Computed values

DFT-PBEsol predicts that FeGaIrTi in F-43m has a unit-cell volume of 208.3 Å³ and a number of atoms in the cell of 16.